crystal & symmetry & theory & result \\
\hline
Cr3 Nb5 Se20 & Pm, monoclinic & r2SCAN+rVV10 & mean net atomic charge of Cr from Bader analysis 1.23 e; mean net atomic charge of Nb from Bader analysis 1.65 e; mean net atomic charge of Se from Bader analysis -0.60 e \\
B1 Cu1 La1 N1 & P4/nmm, tetragonal & r2SCAN & mean net atomic charge of La from Bader analysis 1.71 e; mean net atomic charge of Cu from Bader analysis -0.06 e; mean net atomic charge of B from Bader analysis 0.43 e; mean net atomic charge of N from Bader analysis -2.07 e \\
Al4 C4 Th1 & I4/m, tetragonal & r2SCAN & mean net atomic charge of Th from Bader analysis 2.21 e; mean net atomic charge of Al from Bader analysis 2.36 e; mean net atomic charge of C from Bader analysis -2.92 e \\
Cr1 Cu1 Pd14 & P4/mmm, tetragonal & r2SCAN & mean net atomic charge of Cr from Bader analysis 1.06 e; mean net atomic charge of Pd from Bader analysis -0.10 e; mean net atomic charge of Cu from Bader analysis 0.31 e \\
Au1 Ga1 Sn3 & C2/c, monoclinic & r2SCAN & mean net atomic charge of Au from Bader analysis -0.94 e; mean net atomic charge of Ga from Bader analysis 0.04 e; mean net atomic charge of Sn from Bader analysis 0.30 e \\
Ni1 Pu2 S4 Tl1 & Cmcm, orthorhombic & r2SCAN & mean net atomic charge of Tl from Bader analysis 0.66 e; mean net atomic charge of Ni from Bader analysis 0.46 e; mean net atomic charge of Pu from Bader analysis 1.76 e; mean net atomic charge of S from Bader analysis -1.16 e \\
N1 Np2 O1 S1 & P3m1, trigonal & r2SCAN & mean net atomic charge of Np from Bader analysis 2.09 e; mean net atomic charge of O from Bader analysis -1.32 e; mean net atomic charge of N from Bader analysis -1.59 e; mean net atomic charge of S from Bader analysis -1.27 e \\
Cs1 Li1 S2 Sn1 & C2/m, monoclinic & r2SCAN+rVV10 & mean net atomic charge of Cs from Bader analysis 0.80 e; mean net atomic charge of Li from Bader analysis 0.87 e; mean net atomic charge of Sn from Bader analysis 0.86 e; mean net atomic charge of S from Bader analysis -1.27 e \\
C18H17BrO4 & P-1 & r2SCAN+rVV10 & mean net atomic charge of C from Bader analysis 0.20 e; mean net atomic charge of H from Bader analysis 0.07 e; mean net atomic charge of O from Bader analysis -1.17 e; mean net atomic charge of Br from Bader analysis -0.10 e \\
Hf2SnC MAX phase & - & r2SCAN & mean net atomic charge of Hf from Bader analysis 1.64 e; mean net atomic charge of Sn from Bader analysis -0.99 e; mean net atomic charge of C from Bader analysis -2.28 e \\
As2 Ca1 Ni1 Pd1 & I-4m2, tetragonal & r2SCAN & mean net atomic charge of Ca from Bader analysis 1.43 e; mean net atomic charge of Ni from Bader analysis 0.01 e; mean net atomic charge of Pd from Bader analysis -0.41 e; mean net atomic charge of As from Bader analysis -0.52 e \\
Cd3 F4 Se1 & Cc, monoclinic & r2SCAN & mean net atomic charge of Cd from Bader analysis 1.29 e; mean net atomic charge of Se from Bader analysis -0.76 e; mean net atomic charge of F from Bader analysis -0.78 e \\
Ba2 In3 Ir2 & C2/m, monoclinic & r2SCAN & mean net atomic charge of Ba from Bader analysis 1.18 e; mean net atomic charge of Ir from Bader analysis -1.36 e; mean net atomic charge of In from Bader analysis 0.12 e \\
Si2 Ta1 Zr3 & Fmm2, orthorhombic & r2SCAN & mean net atomic charge of Zr from Bader analysis 1.09 e; mean net atomic charge of Ta from Bader analysis -0.16 e; mean net atomic charge of Si from Bader analysis -1.55 e \\
Pt3 Sc1 Ti2 & P2/m, monoclinic & r2SCAN & mean net atomic charge of Sc from Bader analysis 1.60 e; mean net atomic charge of Ti from Bader analysis 1.46 e; mean net atomic charge of Pt from Bader analysis -1.51 e \\
Pd2Au3In2 & C2/m & r2SCAN & mean net atomic charge of Pd from Bader analysis -0.26 e; mean net atomic charge of Au from Bader analysis -0.38 e; mean net atomic charge of In from Bader analysis 0.83 e \\
Cu1 Ge1 La1 & P6_3/mmc, hexagonal & r2SCAN & mean net atomic charge of La from Bader analysis 1.56 e; mean net atomic charge of Cu from Bader analysis -0.39 e; mean net atomic charge of Ge from Bader analysis -1.17 e \\
Au1 Cs6 H5 & C2/m, monoclinic & r2SCAN+rVV10 & mean net atomic charge of Cs from Bader analysis 0.76 e; mean net atomic charge of Au from Bader analysis -0.79 e; mean net atomic charge of H from Bader analysis -0.76 e \\
B1 Cr1 N1 O1 & Pmc2_1, orthorhombic & r2SCAN & mean net atomic charge of Cr from Bader analysis 1.09 e; mean net atomic charge of B from Bader analysis 2.33 e; mean net atomic charge of O from Bader analysis -1.51 e; mean net atomic charge of N from Bader analysis -1.90 e \\
RbCmS2 & P6_3/mmc, hexagonal & r2SCAN+rVV10 & mean net atomic charge of Rb from Bader analysis 0.80 e; average Bader charge of Cm 1.86 e; mean net atomic charge of S from Bader analysis -1.33 e \\
YAu4Zn3 & R-3m & r2SCAN & mean net atomic charge of Y from Bader analysis 1.87 e; mean net atomic charge of Au from Bader analysis -0.86 e; mean net atomic charge of Zn from Bader analysis 0.52 e \\
cesium-intercalated graphite (CsC8) & P6_222, hexagonal & r2SCAN & mean net atomic charge of Cs from Bader analysis 0.74 e; mean net atomic charge of C from Bader analysis -0.09 e \\
Cl6 K1 Na2 Pu1 & R3, rhombohedral & r2SCAN+U & mean net atomic charge of K from Bader analysis 0.87 e; mean net atomic charge of Na from Bader analysis 0.89 e; mean net atomic charge of Pu from Bader analysis 2.07 e; mean net atomic charge of Cl from Bader analysis -0.79 e \\
Ca1 Fe2 Si2 & I4/mmm, tetragonal & r2SCAN & mean net atomic charge of Ca from Bader analysis 1.36 e; mean net atomic charge of Fe from Bader analysis 0.00 e; mean net atomic charge of Si from Bader analysis -0.68 e \\
Fe1 Ir1 Ru1 Ta1 & Pmmm, orthorhombic & r2SCAN & mean net atomic charge of Ta from Bader analysis 1.49 e; mean net atomic charge of Fe from Bader analysis 0.44 e; mean net atomic charge of Ru from Bader analysis -0.65 e; mean net atomic charge of Ir from Bader analysis -1.29 e \\
Ba1 Ca3 Pd1 & Cm, monoclinic & r2SCAN & mean net atomic charge of Ba from Bader analysis 0.65 e; mean net atomic charge of Ca from Bader analysis 0.81 e; mean net atomic charge of Pd from Bader analysis -3.07 e \\
chalcopyrite TlCuS2 & - & r2SCAN & mean net atomic charge of Tl from Bader analysis 0.87 e; mean net atomic charge of Cu from Bader analysis 0.56 e; mean net atomic charge of S from Bader analysis -0.72 e \\
Au4 Bi1 Y1 & P6/mmm, hexagonal & r2SCAN & mean net atomic charge of Y from Bader analysis 1.83 e; mean net atomic charge of Au from Bader analysis -0.54 e; mean net atomic charge of Bi from Bader analysis 0.34 e \\
In1 Si3 Sr2 Zn4 & P-4m2, tetragonal & r2SCAN & mean net atomic charge of Sr from Bader analysis 1.37 e; mean net atomic charge of Zn from Bader analysis -0.05 e; mean net atomic charge of In from Bader analysis -0.10 e; mean net atomic charge of Si from Bader analysis -0.81 e \\
As2 Ga1 Ni8 & Immm, orthorhombic & r2SCAN & mean net atomic charge of Ni from Bader analysis 0.00 e; mean net atomic charge of Ga from Bader analysis 0.42 e; mean net atomic charge of As from Bader analysis -0.21 e \\
Y3ScRu4 & P4/mmm & r2SCAN & mean net atomic charge of Y from Bader analysis 1.48 e; mean net atomic charge of Sc from Bader analysis 1.51 e; mean net atomic charge of Ru from Bader analysis -1.49 e \\
NaNS2O4F2 & P21/c & r2SCAN & mean net atomic charge of Na from Bader analysis 0.91 e; mean net atomic charge of N from Bader analysis -1.77 e; mean net atomic charge of S from Bader analysis 3.92 e; mean net atomic charge of O from Bader analysis -1.39 e; mean net atomic charge of F from Bader analysis -0.72 e \\